First-principles data

formula & space group & system & theory & remark & result \\
\hline
BaCuSi2P3 & P21/m & As on P's site, site 4f at 0.38 0.55 0.25, in the growth that favours it most & r2SCAN with HSE06 band edges & - & formation energy with Fermi level in mid gap 0.08 eV \\
Ba2ZrMoO6 & I4/mmm & - & r2SCAN+U & - & rms displacement along one axis at 298 K (Ba) 0.079 Å; rms displacement along one axis at 298 K (Zr) 0.055 Å; rms displacement along one axis at 298 K (Mo) 0.051 Å; rms displacement along one axis at 298 K (O) 0.087 Å \\
Mg2MnI6 & C2/m & with the lattice vectors of Mg2CaI6 & PBEsol+DMFT & - & largest lasting moment of a d shell in the paramagnet 4.880 μB; largest instantaneous moment of a d shell 4.892 μB \\
Tl2PbIn2I6 & C2/m & - & r2SCAN+rVV10 & - & energy above hull 51 meV/atom; cohesive energy 2.59 eV/atom; density 5.70 g/cm³; formation energy with spin-orbit coupling -0.548 eV/atom \\
K3Na2HgF9 & P-3m1 & - & r²SCAN & - & sizes of spin moments (with spin-orbit coupling, Hg) 0.54 μB; net spin moment (with spin-orbit coupling) 1.96 μB per formula unit \\
ordered Zr0.5Ti0.5N & P4mm & Sn atom occupying a Ti lattice site (Sn_Ti) (site 2 of 4), 25% Sn substitution & r²SCAN & - & density of states within about 0.4 eV of the Fermi level 0.377 states/eV per atom \\
Sc2GeTe4 & Imma & - & r2SCAN+rVV10 & - & shear modulus 31 GPa; Young's modulus 76 GPa \\
Rb2CuCl3F & Amm2 & - & r2SCAN+rVV10 & - & calculated band gap 1.4 eV \\
amorphous Mo60W26Fe14 & - & - & r²SCAN & a learned potential made the glass & density 12.110 g/cm³; mean coordination 12.853; mean bond length 2.837 Å; formation energy 0.347 eV/atom \\
Ru(0001)/PdCoO2(01-15) interface & - & - & r2SCAN+rVV10 & - & work of separation 3.17 J/m²; shortest distance across 2.14 Å; contact potential 0.671 eV \\
MgInAlTe4 & I-4 & - & r²SCAN & - & density 4.67 g/cm³; energy above competing phases -1 meV/atom; cohesive energy 3.08 eV/atom \\
CsCl4 & P21/c & - & r2SCAN+rVV10 & - & elastic constant (C44) 3.8 GPa; elastic constant (C55) 4.6 GPa; elastic constant (C66) 11.3 GPa; elastic constant (C15) -3.3 GPa; elastic constant (C25) -1.7 GPa; elastic constant (C35) 1.7 GPa \\
UCdO4 & Cmmm & +0.8% uniaxial strain along [001] & PET-MAD-S 1.6 (machine-learned potential) & - & energy relative to the unstrained cell 0.701 meV/atom; uniaxial stress, positive in tension 2.021 GPa \\
stannite Cu2ZnSiS4 & I-42m & Mg atom occupying a Cu lattice site (Mg_Cu), at the chemical potential limit most favorable to the defect & r2SCAN with HSE06 band edges & further charges may be stable & formation energy with Fermi level in mid gap 1.16 eV \\
Pd6SiAs2 & P-62m & - & r²SCAN & - & states at the Fermi level per eV per atom of its element (Pd 4d) 0.33; states at the Fermi level per eV per atom of its element (Si 3p) 0.21; states at the Fermi level per eV per atom of its element (As 4s) 0.15; states at the Fermi level per eV per atom of its element (As 4p) 0.60 \\
BaNiF6 & R-3m & - & HSE & - & calculated band gap 4.0 eV \\
Ti4WGa3 & P4/mmm & - & DFT-LDA & - & density of states within about 0.2 eV of the Fermi level 0.724 states/eV per atom \\
1T-VSe2 & - & (10-13) facet, top layer Se, then Se, V and Se & r2SCAN+rVV10 & - & tensile surface stress averaged over directions 0.4 N/m \\
EuSb2F12 & C2 & - & r2SCAN+rVV10 & - & magnetisation 0.36 T; spin polarisation at Fermi level 80 % \\
TiNb2CN2 & P3m1 & - & r2SCAN+rVV10 & doubtful: the cells may be in different spin or electronic states, so their differences needn't come from the stated change & density of states within about 0.2 eV of the Fermi level 0.436 states/eV per atom \\
Na6PoO5 & I4mm & - & HSE & - & calculated least direct gap 3.23 eV; calculated band gap with spin-orbit coupling 2.62 eV; calculated least direct gap with spin-orbit coupling 2.67 eV \\
YPd2Ge2 & P4/nmm & - & r²SCAN & - & bulk modulus 126 GPa \\
CsPuSnI6 & P312 & - & r2SCAN+rVV10 & - & volume 50 Å³/atom \\
Mg3Si2O5(OH)4 & P31m & - & r2SCAN and r2SCAN+rVV10 & - & largest Pockels coefficient 2.28 pm/V; largest n3r 8.69 pm/V; largest n3r over the permittivity along the field 2.15 pm/V \\